Calculated properties

Li3DyMg4 (space group Im-3m)
functional: r²SCAN
unit-cell volume: 384.2 Å³
number of formula units Z: 2

NbC (space group P6_3/mmc)
functional: PET-MAD-S 1.6 (machine-learned potential)
unit cell volume (Z = 2): 45.72 Å³

Cs4BeBi2 (space group R-3m)
functional: GGA-PBEsol
unit cell volume (hexagonal axes): 1058 Å³
number of atoms in the cell: 21

NiCu3 (space group Pm-3m)
functional: GGA-PBEsol
conventional cell volume: 44.21 Å³
number of formula units Z: 1
volume per atom: 11.05 Å³

Pt5HgZn4 (space group P4/mmm)
functional: r²SCAN
unit cell volume (20 atoms): 296.6 Å³

MoCoCu2 (space group Amm2)
functional: SevenNet-0 (machine-learned potential)
cell volume V: 201.3 Å³
number of formula units Z: 4

YCoZn4 (space group F-43m)
functional: optPBE-vdW
cell volume V: 380.9 Å³
number of formula units Z: 4

In2GaAlO6 (space group P-6m2)
functional: r²SCAN
volume of the conventional unit cell (10 atoms): 111.9 Å³

CdSiF6 (space group R-3)
functional: BEEF-vdW
volume of the unit cell (hexagonal axes, 24 atoms): 320.2 Å³

KSrMn2Br8 (space group P-3)
functional: r2SCAN+U+rVV10
cell volume V (12 atoms): 407.4 Å³

KNaO (space group P4/nmm)
functional: r²SCAN
unit cell volume: 97.14 Å³
number of formula units Z: 2
volume per atom: 16.19 Å³

B1 SrS
functional: HSE06+D3
cell volume V: 209.7 Å³
number of atoms in the cell: 8

MgGaAlSeS2Te (space group P1)
functional: PET-OMat-S+D3(BJ) (machine-learned potential)
volume of the unit cell (Z = 1): 173.2 Å³

AgAlTi2O6 (space group C2/m)
functional: r²SCAN
conventional cell volume: 499.2 Å³
number of formula units Z: 4
volume per atom: 12.48 Å³

Li2Si (space group R-3m)
functional: MACE-MPA-0 (machine-learned potential)
unit cell volume (hexagonal axes): 306.7 Å³
number of atoms in the cell: 18

CaAg2Cu4 (space group I4/mmm)
functional: PET-OMAD-S (machine-learned potential)
unit cell volume (Z = 2): 218.7 Å³

NbPt2 (space group Immm)
functional: PET-OMAD-S (machine-learned potential)
volume of the unit cell: 93.22 Å³
number of formula units Z: 2

Sr2ThAs2Se (space group P-3m1)
functional: r²SCAN
unit cell volume: 180.1 Å³
number of formula units Z: 1

BaNiScTe3 (space group C2/m)
functional: r2SCAN+rVV10
volume of the unit cell (Z = 4): 684.0 Å³

Al2NP (space group Pmn2_1)
functional: GGA-PBEsol
volume of the conventional unit cell (8 atoms): 116.6 Å³

KTlZn2P2 (space group P-3m1)
functional: HSE
unit-cell volume (6 atoms): 146.9 Å³
volume per atom: 24.48 Å³

Ga3Al4P4As3 (space group R3m)
functional: MACE-MPA-0 (machine-learned potential)
cell volume V (hexagonal axes): 918.5 Å³
number of formula units Z: 3

Y5Tl3 (space group P6_3/mcm)
functional: r²SCAN
volume of the conventional unit cell: 468.8 Å³
number of atoms in the cell: 16
volume per atom: 29.30 Å³

Mo4Rh8Co3Ru (space group Cm)
functional: MACE-MPA-0 (machine-learned potential)
unit cell volume (Z = 2): 440.5 Å³
volume per atom: 13.77 Å³